First-principles data

Q: What does r2SCAN+U give for the iron aluminum oxide Fe9Al15O32 [C2]?
A: The bulk elastic modulus is 204 GPa.

Q: What does hybrid DFT (HSE06) give for a random solid solution of Se0.125Te0.875O3 [R-3c]?
A: The calculated bandgap is 2.69 eV.

Q: What does DFT (r2SCAN) give for Ga2GeSe [I-42d] (remark: signs depend on the cell's orientation)?
A: The piezoelectric constant d14 is 10.0 pC/N and the piezoelectric constant d36 is 8.9 pC/N.

Task: estimate the r2SCAN+U+rVV10 result for InVBr4 [C2/m].
Answer: average Bader charge of In 1.05 e, average Bader charge of V 1.38 e and average Bader charge of Br -0.61 e

Q: What does DFT (r2SCAN) give for Zn2SeS [P3m1]?
A: The largest linear electro-optic coefficient is 2.23 pm/V, the largest product of the cubed refractive index and the Pockels coefficient is 32.0 pm/V and the maximum n³r/ε with ε along the applied field is 3.46 pm/V.

Task: estimate the DFT (r2SCAN) result for InGa5 [Immm].
Answer: unscreened plasma energy of the conduction electrons 7.54 eV, lowest of the three principal unscreened plasma energies 6.57 eV, lowest bulk plasmon energy 13.10 eV, plasmonic FOM (−Re ε/Im ε) at 633 nm 1.2, solar-weighted absorptance of an optically thick sample 16 % and T_vis of a 10 nm film 9 %

Task: estimate the DFT (r2SCAN) result for the V-Co-Ga compound VCo6Ga [P4/mmm].
Answer: site-resolved magnetic moment (V) -1.40 μB and site-resolved magnetic moment (Ga) -0.05 μB

Task: estimate the r2SCAN+rVV10 result for a-Bi0.66Pb0.34O1.33 (remark: a learned potential made the glass; the cells have voids).
Answer: ρ 8.14 g/cm3

Q: What does r2SCAN+rVV10 give for C20H26CdN4O12S2 [P-1]?
A: The energy above the ground-state hull is 174 meV/atom, the cohesive energy of the solid is 4.73 eV per atom and the mass density is 1.93 g/cm3.

Q: What does r2SCAN shifted to the HSE06 gap give for the potassium rhenium hydride K3ReH8 [I-42m]?
A: The refractive index perpendicular to the c axis at 589 nm is 1.83 and the refractive index along the c axis at 589 nm is 1.79.

Q: What does rVV10 give for SnGeSe4 [C2/m] (-1.5% biaxial strain in the (100) plane)?
A: The lowest optical phonon frequency at Γ (imaginary shown as negative) is 54.18 cm^-1.

Q: What does r2SCAN+U and HSE06 give for the barium strontium manganese oxide BaSrMn2O5 [P4/mmm]?
A: The highest polar LO phonon frequency is 703 cm^-1.

Q: What does hybrid DFT (HSE06) give for BaSrYBiO6 [F-43m]?
A: The calculated smallest valence-to-conduction band separation at the same k-point is 3.97 eV.

Task: estimate the r2SCAN+rVV10 result for TlCoZrSe3 [P21/m].
Answer: E_f -0.96 eV per atom

Q: What does DFT (PBEsol) give for InGa2Al3As4Sb2 [Cm] (-3% uniaxial strain along [100])?
A: The lowest optical phonon frequency at Γ (imaginary shown as negative) is 36.79 cm^-1.

Q: What does hybrid DFT (HSE06) give for I vacancy in Re6Se7I4 [R3c] (site 6a at 0 0 0.14)?
A: The transition level ε(0/+) measured from the VBM is 0.41 eV, the transition level ε(0/+) measured down from the CBM is 2.08 eV, the transition level ε(−/0) measured from the VBM is 1.13 eV and the transition level ε(−/0) measured down from the CBM is 1.36 eV.

Task: estimate the DFT (r2SCAN) result for Pr2SiO4(CN2) [P-1] (calculated at 300 K).
Answer: κph 2.4 W/(m·K), κL (isotopically pure) 2.5 W/(m·K), phonon thermal conductivity for a grain size of 100 nm 2.0 W/(m·K), lattice thermal diffusivity 1.2 mm²/s, volumetric heat capacity at constant volume 2.11 MJ/(m³ K) and anharmonic linewidth/frequency (heat-capacity-weighted, %) 3.3

Task: estimate the DFT (r2SCAN) result for the Y-Co-Al compound YCo2Al3 [P6/mmm] (remark: metallic, and in good metals electrons carry most of the heat).
Answer: bulk-to-shear modulus ratio 1.56, longitudinal elastic wave velocity (vl) 6.52 km s⁻¹, shear wave velocity 3.83 km s⁻¹, average sound velocity 4.25 km s⁻¹, characteristic Debye temperature Θ 505 K and κ_min 1.3 W/(m·K)

Q: What does DFT (r2SCAN) give for the Rh-Ir-Pt compound Rh3Ir2Pt4 [C2/m]?
A: The total DOS at the Fermi energy calculated with SOC is 1.38 per eV per atom and the cohesive energy per atom with spin-orbit coupling (SOC) is 5.46 eV per atom.

Q: What does r2SCAN shifted to the HSE06 gap give for the rubidium silver cerium fluoride Rb3Ag2CeF9 [P-3m1]?
A: The refractive index perpendicular to the c axis at 589 nm is 2.12 and the refractive index along the c axis at 589 nm is 3.15.

Q: What does DFT (r2SCAN) give for Ti10Si3Sb3 [P-62m]?
A: The ε″ (interband, 0.5 eV) is 63, the ε″ (interband, 0.75 eV) is 39, the ε″ (interband, 1 eV) is 32, the ε″ (interband, 1.25 eV) is 32, the ε″ (interband, 1.5 eV) is 30 and the ε″ (interband, 2 eV) is 22.

Task: estimate the DFT (r2SCAN) result for the barium palladium tin arsenide Ba2Pd6SnAs [R-3m].
Answer: electric field gradient (EFG) Vzz at arsenic nuclei 4.40 ×10²¹ V/m², EFG asymmetry (As) 0.00, As quadrupolar coupling magnitude 33.1 MHz and highest nuclear quadrupole resonance frequency of arsenic 16.5 MHz

Task: estimate the DFT (r2SCAN) result for MgAu6Zn2 [P-3m1].
Answer: E_f -0.23 eV per atom

Task: estimate the hybrid DFT (HSE06) result for a substitutional oxygen impurity at the arsenic site (O_As) in WZ AlAs.
Answer: transition level ε(0/+) measured from the VBM 1.37 eV, transition level ε(0/+) measured down from the CBM 1.02 eV, transition level ε(−/0) measured from the VBM 1.38 eV and transition level ε(−/0) measured down from the CBM 1.01 eV

Q: What does DFT (r2SCAN) give for the calcium palladium titanium oxide CaPd3Ti4O12 [Im-3]?
A: The m*_DOS (electrons) is 3.5 m_0, the conduction-band effective DOS at 300 K is 1.6e+20 cm^-3, the energy offset of the second conduction band from the first is 0.00 eV, the hole effective mass mh* is 5.8 m_0, the valence-band density-of-states effective mass is 8.8 m_0 and the effective DOS Nv (T = 300 K) is 6.6e+20 cm^-3.

Task: estimate the r2SCAN+rVV10 shifted to the HSE06 gap result for the potassium gold chloride K2AuCl4 [P4/mmm].
Answer: optical absorption edge at 10 μm⁻¹ (direct transitions only) 1.79 eV and ideal solar cell efficiency for a 0.5 μm thick absorber with direct absorption only 10.0 %

Task: estimate the hybrid DFT (HSE06) result for the (110) surface of francium potassium yttrium bromide Fr2KYBr6 [Fm-3m] (8.2 Å slab).
Answer: surface energy γ 0.11 J/m^2

Task: estimate the r2SCAN+rVV10 result for AgAlTeSe [Cc].
Answer: rms displacement u_rms of Ag along [100] at T = 298 K 0.177 Å, b-axis RMS displacement of Ag at 298 K 0.177 Å, root mean square atomic displacement (Ag, ∥ c, 298 K) 0.178 Å, rms displacement u_rms of Al along [100] at T = 298 K 0.122 Å, b-axis RMS displacement of Al at 298 K 0.118 Å and root mean square atomic displacement (Al, ∥ c, 298 K) 0.117 Å

Q: What does DFT (r2SCAN) give for the (0001) surface of aluminum tungsten oxide Al2WO6 [P-31m] (half a layer of Al termination above 3 O)?
A: The mean of the two principal surface stresses (tension positive) is -8.0 N/m.

Q: What does r2SCAN+rVV10 give for Ag2Bi2Al2S3Cl8 [P-62c]?
A: The pressure derivative of the band gap is -29.9 meV/GPa, the calculated V(dE_g/dV) is 0.72 eV, the calculated change in the smallest direct energy gap per unit volumetric strain is 0.72 eV and the bulk modulus (K) is 23.9 GPa.

Q: What does DFT (r2SCAN) give for a-Zn0.31Al0.3In0.26Ga0.13O1.34 (remark: a learned potential made the glass)?
A: The static relative permittivity εr is 12.8.

Q: What does r2SCAN+SOC give for holes in ferroelectric SrBi2Ta2O9?
A: The maximum power factor divided by relaxation time at 300 K is 18 ×10¹⁰ W/(m K² s), the maximum power factor divided by relaxation time at 600 K is 26 ×10¹⁰ W/(m K² s) and the maximum power factor divided by relaxation time at 900 K is 28 ×10¹⁰ W/(m K² s).